r2SCAN meta-GGA predicts that Y3Pt2 (space group R-3, rhombohedral) has an electrons per atom (filled shells, Y 4d) of 2.0, a band centre from the Fermi level (filled shells, Y 4d) of -2.39 eV, an electrons per atom (filled shells, Pt 5d) of 9.0 and a band centre from the Fermi level (filled shells, Pt 5d) of -3.67 eV.
r2SCAN meta-GGA predicts that ordered AgIn1.5Ga4.5 (space group Immm, orthorhombic) has an electrons per atom (filled shells, Ga 4s) of 1.2, a band centre from the Fermi level (filled shells, Ga 4s) of -5.94 eV, an electrons per atom (filled shells, Ga 4p) of 2.0 and a band centre from the Fermi level (filled shells, Ga 4p) of -3.83 eV.
r2SCAN meta-GGA predicts that BaPd5Bi2 (space group Immm) has an electrons per atom (filled shells, Bi 6p) of 3.4 and a band centre from the Fermi level (filled shells, Bi 6p) of -3.37 eV.
r²SCAN+rVV10 gives K2Sc2SnSe6 (space group C2/m) an electrons per atom (filled shells, Se 4p) of 4.8 and a band centre from the valence band top (filled shells, Se 4p) of -1.84 eV.
r2SCAN meta-GGA predicts that Ag8Se (space group I4/mmm, tetragonal) has an electrons per atom (filled shells, Ag 4d) of 9.9, a band centre from the Fermi level (filled shells, Ag 4d) of -4.63 eV, an electrons per atom (filled shells, Se 4p) of 4.8 and a band centre from the Fermi level (filled shells, Se 4p) of -3.60 eV.
r²SCAN+rVV10 predicts that La6MnSb15 (space group Imm2, orthorhombic) has an electrons per atom (filled shells, La 5d) of 2.1, a band centre from the Fermi level (filled shells, La 5d) of -2.39 eV, an electrons per atom (filled shells, La 4f) of 0.2, a band centre from the Fermi level (filled shells, La 4f) of -1.39 eV, an electrons per atom (filled shells, Mn 3d) of 5.6 and a band centre from the Fermi level (filled shells, Mn 3d) of -3.37 eV.
r2SCAN meta-GGA predicts that KAg2YF6 (space group R3) has an electrons per atom (filled shells, K 3p) of 6.0, a band centre from the valence band top (filled shells, K 3p) of -11.19 eV, an electrons per atom (filled shells, Ag 4d) of 10, a band centre from the valence band top (filled shells, Ag 4d) of -0.71 eV, an electrons per atom (filled shells, Y 4d) of 1.0 and a band centre from the valence band top (filled shells, Y 4d) of -4.07 eV.
r²SCAN+rVV10 gives Tl2AgInBr6 (space group P21/c, monoclinic) an electrons per atom (filled shells, Tl 6s) of 2.0, a band centre from the valence band top (filled shells, Tl 6s) of -3.38 eV, an electrons per atom (filled shells, Tl 6p) of 0.8, an electrons per atom (filled shells, Ag 4d) of 9.9, a band centre from the valence band top (filled shells, Ag 4d) of -2.18 eV and an electrons per atom (filled shells, In 5s) of 0.9.
r2SCAN meta-GGA gives PrMnSi (space group P4/nmm, tetragonal) an electrons per atom (filled shells, Pr 5d) of 2.3, a band centre from the Fermi level (filled shells, Pr 5d) of -2.08 eV, an electrons per atom (filled shells, Mn 3d) of 5.5, a band centre from the Fermi level (filled shells, Mn 3d) of -3.39 eV, an electrons per atom (filled shells, Si 3p) of 3.3 and a band centre from the Fermi level (filled shells, Si 3p) of -2.69 eV.
r²SCAN+rVV10 predicts that Cs2RbTl3Cl6 (space group C2/m, monoclinic) has an electrons per atom (filled shells, Cs 5p) of 6.0, a band centre from the valence band top (filled shells, Cs 5p) of -6.74 eV, an electrons per atom (filled shells, Rb 4p) of 6.0, a band centre from the valence band top (filled shells, Rb 4p) of -9.23 eV, an electrons per atom (filled shells, Tl 6s) of 1.9 and a band centre from the valence band top (filled shells, Tl 6s) of -2.99 eV.
r2SCAN meta-GGA gives MnAlPa2O8 (space group C2/m) an electrons per atom (filled shells, Pa 5f) of 1.5, a band centre from the valence band top (filled shells, Pa 5f) of -2.04 eV, an electrons per atom (filled shells, O 2p) of 4.7 and a band centre from the valence band top (filled shells, O 2p) of -2.56 eV.
r2SCAN meta-GGA gives SrNiCuGe (space group R3m) an electrons per atom (filled shells, Ni 3d) of 9.0, a band centre from the Fermi level (filled shells, Ni 3d) of -1.74 eV, an electrons per atom (filled shells, Cu 3d) of 9.8, a band centre from the Fermi level (filled shells, Cu 3d) of -3.43 eV, an electrons per atom (filled shells, Ge 4s) of 1.5 and a band centre from the Fermi level (filled shells, Ge 4s) of -9.29 eV.
r2SCAN meta-GGA predicts that Ca6Ag2AuN (space group P21/c) has an electrons per atom (filled shells, Ag 4d) of 9.9, a band centre from the Fermi level (filled shells, Ag 4d) of -4.96 eV, an electrons per atom (filled shells, Au 5d) of 9.9, a band centre from the Fermi level (filled shells, Au 5d) of -4.86 eV, an electrons per atom (filled shells, N 2p) of 4.9 and a band centre from the Fermi level (filled shells, N 2p) of -2.51 eV.
r²SCAN+rVV10 predicts that HgGaAlTe2Se2 (space group C2, monoclinic) has an electrons per atom (filled shells, Hg 5d) of 10, a band centre from the valence band top (filled shells, Hg 5d) of -6.67 eV, an electrons per atom (filled shells, Ga 4s) of 1.1, a band centre from the valence band top (filled shells, Ga 4s) of -7.03 eV, an electrons per atom (filled shells, Ga 4p) of 1.8 and an electrons per atom (filled shells, Al 3p) of 1.8.
r2SCAN meta-GGA predicts that ordered Hf0.5Zr0.5O2 (space group I41/a, tetragonal) has an electrons per atom (filled shells, Hf 5d) of 1.6, a band centre from the valence band top (filled shells, Hf 5d) of -3.17 eV, an electrons per atom (filled shells, Zr 4d) of 1.7, a band centre from the valence band top (filled shells, Zr 4d) of -3.12 eV, an electrons per atom (filled shells, O 2p) of 4.9 and a band centre from the valence band top (filled shells, O 2p) of -2.14 eV.
r2SCAN meta-GGA predicts that TiTcFeSb (space group F-43m) has an electrons per atom (filled shells, Ti 3d) of 2.9, a band centre from the valence band top (filled shells, Ti 3d) of -2.52 eV, an electrons per atom (filled shells, Tc 4d) of 6.6, a band centre from the valence band top (filled shells, Tc 4d) of -2.57 eV, an electrons per atom (filled shells, Fe 3d) of 7.1 and a band centre from the valence band top (filled shells, Fe 3d) of -1.81 eV.
r2SCAN meta-GGA gives LiSr2Pt4Ge3 (space group P-4m2) an electrons per atom (filled shells, Pt 5d) of 9.2, a band centre from the Fermi level (filled shells, Pt 5d) of -3.54 eV, an electrons per atom (filled shells, Ge 4s) of 1.6, a band centre from the Fermi level (filled shells, Ge 4s) of -9.10 eV, an electrons per atom (filled shells, Ge 4p) of 3.1 and a band centre from the Fermi level (filled shells, Ge 4p) of -3.65 eV.
r2SCAN meta-GGA gives Ca2Rh4InAs3 (space group P-4m2, tetragonal) an electrons per atom (filled shells, Rh 4d) of 8.4, a band centre from the Fermi level (filled shells, Rh 4d) of -2.71 eV, an electrons per atom (filled shells, In 5s) of 1.2, a band centre from the Fermi level (filled shells, In 5s) of -6.26 eV, an electrons per atom (filled shells, In 5p) of 2.1 and an electrons per atom (filled shells, As 4s) of 1.6.
r2SCAN meta-GGA predicts that Sr2Pt3GaSi4 (space group P-4m2, tetragonal) has an electrons per atom (filled shells, Si 3p) of 3.0 and a band centre from the Fermi level (filled shells, Si 3p) of -3.63 eV.
r2SCAN meta-GGA predicts that Ba2TbReO6 (space group Fm-3m, cubic) has an electrons per atom (filled shells, O 2p) of 5.0 and a band centre from the Fermi level (filled shells, O 2p) of -4.43 eV.
r2SCAN meta-GGA predicts that La3Ni2Cu4 (space group C2/m, monoclinic) has an electrons per atom (filled shells, Cu 3d) of 9.7 and a band centre from the Fermi level (filled shells, Cu 3d) of -3.24 eV.
r²SCAN+rVV10 predicts that C14H19NO3S (space group P-1, triclinic) has an electrons per atom (filled shells, N 2p) of 3.6, a band centre from the valence band top (filled shells, N 2p) of -4.98 eV, an electrons per atom (filled shells, S 3p) of 1.4 and a band centre from the valence band top (filled shells, S 3p) of -7.61 eV.
r2SCAN meta-GGA predicts that RbAcTe2O8 (space group C2/m, monoclinic) has an electrons per atom (filled shells, Te 5s) of 0.7, a band centre from the valence band top (filled shells, Te 5s) of -9.30 eV, an electrons per atom (filled shells, Te 5p) of 1.3, a band centre from the valence band top (filled shells, Te 5p) of -5.14 eV, an electrons per atom (filled shells, O 2p) of 4.9 and a band centre from the valence band top (filled shells, O 2p) of -2.18 eV.
r²SCAN+rVV10 predicts that YbOCl (space group R-3m, rhombohedral) has an electrons per atom (filled shells, Cl 3p) of 5.3 and a band centre from the valence band top (filled shells, Cl 3p) of -2.17 eV.
r2SCAN meta-GGA gives Sc(OH)3 (space group R-3) an electrons per atom (filled shells, Sc 3d) of 1.1, a band centre from the valence band top (filled shells, Sc 3d) of -2.22 eV, an electrons per atom (filled shells, O 2p) of 5.0, a band centre from the valence band top (filled shells, O 2p) of -2.04 eV, an electrons per atom (filled shells, H 1s) of 0.3 and a band centre from the valence band top (filled shells, H 1s) of -4.74 eV.
r2SCAN meta-GGA gives Ba2Zn5Ga3 (space group P-4m2) an electrons per atom (filled shells, Ba 5p) of 6.0, a band centre from the Fermi level (filled shells, Ba 5p) of -13.41 eV, an electrons per atom (filled shells, Zn 3d) of 10, a band centre from the Fermi level (filled shells, Zn 3d) of -7.31 eV, an electrons per atom (filled shells, Ga 4s) of 1.3 and a band centre from the Fermi level (filled shells, Ga 4s) of -6.11 eV.
r2SCAN meta-GGA gives RbNaNiAs2 (space group Cmcm, orthorhombic) an electrons per atom (filled shells, As 4p) of 4.0 and a band centre from the valence band top (filled shells, As 4p) of -3.17 eV.
r2SCAN meta-GGA predicts that Ba3Bi4O12 (space group Im-3m) has an electrons per atom (filled shells, O 2p) of 5.1 and a band centre from the Fermi level (filled shells, O 2p) of -2.92 eV.
r²SCAN+U predicts that Mn2Fe3V(PO4)6 (space group R3, rhombohedral) has an electrons per atom (filled shells, P 3p) of 1.0, a band centre from the valence band top (filled shells, P 3p) of -5.78 eV, an electrons per atom (filled shells, O 2p) of 5.1 and a band centre from the valence band top (filled shells, O 2p) of -3.61 eV.
r2SCAN meta-GGA predicts that Au6Zn3Ga (space group P21/m, monoclinic) has an electrons per atom (filled shells, Au 5d) of 9.7, a band centre from the Fermi level (filled shells, Au 5d) of -4.89 eV, an electrons per atom (filled shells, Zn 3d) of 10, a band centre from the Fermi level (filled shells, Zn 3d) of -7.79 eV, an electrons per atom (filled shells, Ga 4s) of 1.4 and a band centre from the Fermi level (filled shells, Ga 4s) of -6.77 eV.
r²SCAN+rVV10 gives K2AgPbCl5 (space group Cmc21) an electrons per atom (filled shells, Pb 6p) of 1.3, an electrons per atom (filled shells, Cl 3p) of 5.6 and a band centre from the valence band top (filled shells, Cl 3p) of -2.39 eV.
r2SCAN meta-GGA gives TiTaSbO6 (space group P-31c, trigonal) an electrons per atom (filled shells, Ti 3d) of 1.9, a band centre from the valence band top (filled shells, Ti 3d) of -5.17 eV, an electrons per atom (filled shells, Ta 5d) of 2.3, a band centre from the valence band top (filled shells, Ta 5d) of -5.75 eV, an electrons per atom (filled shells, Sb 5s) of 1.8 and a band centre from the valence band top (filled shells, Sb 5s) of -7.16 eV.